First-principles data

half-Heusler GdPtSb, (111) surface plane, terminated by Sb over Pt, from the bulk band edges
functional: DFT-r2SCAN
surface ionization potential (IP): 4.96 eV

monoclinic TeSe2 [C2/m], (111) surface plane, terminated by TeSe2 over TeSe2, from the bulk band edges
functional: DFT-HSE06
surface ionization potential (IP): 5.20 eV

orthorhombic Cu2HgGeS2Te2 [Fmm2], (110) surface plane, film thickness 14.5 Å
functional: DFT-HSE06
remark: doubtful: the cells may differ in a second way, such as a distortion that only some of them made, so their differences needn't come from the stated change
surface ionization potential (IP): 5.57 eV

tetragonal AgMg2GaS4 [I-42m], (110) surface plane, terminated by AgGaS2 over S, from the bulk band edges
functional: DFT-r2SCAN
surface ionization potential (IP): 6.50 eV

La3YO6 [R-3], (21-34) surface, ending in LaO over LaO and La2Y2O8, from the bulk band edges
functional: DFT-r2SCAN
surface ionization potential (IP): 4.75 eV

rhombohedral CdInPS [R3m], (11-20) surface plane, terminated by CdInPS over CdInPS, from the bulk band edges
functional: r²SCAN+rVV10
surface ionization potential (IP): 5.65 eV

orthorhombic InAl2AsSb2 [Imm2], (010) surface plane, film thickness 19.4 Å
functional: DFT-r2SCAN
surface ionization potential (IP): 5.12 eV

monoclinic Ag3PdF7 [Cm], (100) surface plane, terminated by 2 F over F, from the bulk band edges
functional: DFT-HSE06
surface ionization potential (IP): 7.92 eV

shandite-type Co3InSnS2, (01-12) surface plane, terminated by CoInSn over S, from the bulk band edges
functional: DFT-r2SCAN
surface ionization potential (IP): 4.32 eV

Ag2MgSnSe4 [I-42m], (103) surface, ending in Se over Sn, from the bulk band edges
functional: r²SCAN+rVV10
surface ionization potential (IP): 5.60 eV

monoclinic Na2SrMnV2O8 [P21/c], (010) surface plane
functional: r²SCAN+U
surface ionization potential (IP): 5.20 eV

zircon-type NdCrO4, (100) surface plane
functional: DFT-r2SCAN
remark: 4f levels left out
surface ionization potential (IP): 5.02 eV

orthorhombic ZnGa2O4 [Imma], (110) surface plane, terminated by a half-occupied layer of Ga over ZnGaO4, from the bulk band edges
functional: DFT-r2SCAN
surface ionization potential (IP): 6.38 eV

PbIn2S4 [Pnma], (101) surface, ending in S over In, from the bulk band edges
functional: DFT-HSE06
surface ionization potential (IP): 7.12 eV

orthorhombic Sr2PdO3 [Immm], (110) surface plane, terminated by O over Sr2PdO2, from the bulk band edges
functional: DFT-HSE06
surface ionization potential (IP): 6.11 eV

orthorhombic RbKC2 [Pnma], (010) surface plane, film thickness 11.4 Å
functional: DFT (LDA)
surface ionization potential (IP): 3.81 eV